cubic Al1 As8 In7 (F-43m, cubic) by r2SCAN meta-GGA => Fröhlich coupling constant αh 0.23, dimensionless Fröhlich coupling strength for conduction electrons 0.059
orthorhombic Ca2SnO4 (dicalcium stannate) (Pbam, orthorhombic) by r2SCAN meta-GGA => Fröhlich coupling constant αh 5.0, dimensionless Fröhlich coupling strength for conduction electrons 1.7